First-principles data

| Compound | Symmetry | Method | Electron-phonon resistivity at 300 K [uOhm cm] |
|---|---|---|---|
| CaPd₂PSb | I4mm, tetragonal | r2SCAN | 27 |